Calculated properties

Q: What does PBEsol on HSE06 bands + spin-orbit coupling give for hole transport in geikielite (MgTiO3) [R-3] (remark: At their thermal speed the carriers would travel less than 0.5 nm between collisions, so transport in bands, which the calculation assumes, doesn't hold)?
A: The μ_drift (300 K) is 2.9 cm²/Vs, the μ_w (300 K) is 120 cm²/Vs, the diffusivity at 300 K is 0.075 cm²/s, the transport relaxation time τ at 300 K is 6.4 fs, the percentage of resistivity due to acoustic-phonon scattering, rounded to the nearest 5 percent is 15 and the transport effective mass at 300 K is 3.9 mₑ.

Q: What does PBEsol on HSE06 bands give for conduction electrons in A-type Y2O3 [P-3m1]?
A: The μ_drift (300 K) is 35 cm²/Vs, the μ_w (300 K) is 50 cm²/Vs, the diffusivity at 300 K is 0.90 cm²/s, the transport relaxation time τ at 300 K is 16 fs, the percentage of resistivity due to acoustic-phonon scattering, rounded to the nearest 5 percent is 0.00 and the transport effective mass at 300 K is 0.82 mₑ.

Q: What does PBEsol on HSE06 bands + spin-orbit coupling give for hole transport in GaAlSb2 [P-4m2]?
A: The μ_drift (300 K) is 670 cm²/Vs, the μ_w (300 K) is 210 cm²/Vs, the diffusivity at 300 K is 17 cm²/s, the transport relaxation time τ at 300 K is 130 fs, the percentage of resistivity due to acoustic-phonon scattering, rounded to the nearest 5 percent is 25 and the transport effective mass at 300 K is 0.35 mₑ.